DFT results

At the r2SCAN+rVV10 with HSE06 band edges level, Fm-3m Cu(100) on Pcca BiGaO3(100) (remark: this method failed a lab check: a barrier's change between two metals on one substrate) shows an electron barrier height of 0.822 eV and a hole barrier height of 2.12 eV.

At the DFT (LDA) level, ordered Ga0.5Al0.5BAs2 (Amm2) shows a hole effective mass (harmonic mean over directions) of 0.184 m0, a shear modulus (VRH average) of 66.36 GPa, a Hill-averaged Young's modulus of 163.7 GPa, a VRH Poisson's ratio of 0.233 and an estimated Vickers hardness (empirical correlation) of 10.02 GPa.

According to DFT (r2SCAN), Zr6MoIn5 (P2/m) has an ε_2 at 0.5 eV excluding the intraband (Drude) term of 63, an ε_2 at 0.75 eV excluding the intraband (Drude) term of 47, an ε_2 at 1 eV excluding the intraband (Drude) term of 37, an ε_2 at 1.25 eV excluding the intraband (Drude) term of 30, an ε_2 at 1.5 eV excluding the intraband (Drude) term of 24 and an ε_2 at 2 eV excluding the intraband (Drude) term of 23.

According to DFT (r2SCAN), the (101) surface of Hf2NbSb (P4/mmm) (ending in half a plane of Nb over Hf) has a work function of 3.4 eV.

At the DFT (r2SCAN) level, HfFeSi (Pnma) shows a T_C of 682 K, a mean-field estimate of the ordering temperature of 929 K, a paramagnetic Curie temperature θ_p of 929 K and a magnon band width of 371 meV.

At the DFT (r2SCAN) level, the (0001) surface of MoRe4N3 (P63/mmc) shows an E_surf of 1.3 J/m2.

According to r2SCAN+rVV10, Ca3SbP (Pmmn) (at 300 K) has a lattice thermal conductivity along the a axis within a single 100 nm grain of 1.3 W/m·K, a phonon thermal conductivity in the b direction inside one 100 nm grain of 1.4 W/m·K and a lattice thermal conductivity along the c axis within a single 100 nm grain of 0.81 W/m·K.

According to r2SCAN+U+rVV10, Sr4Mn3O8Cl2 (I4/mmm) (at 600 K) has a third-order anharmonic force in classically sampled thermal configurations as a percent of the harmonic force of 22, a 100 × τ_4ph⁻¹/τ_total⁻¹ for heat-carrying modes of 15 and a coherences' conductivity κ_C as a percentage of total lattice thermal conductivity of 23.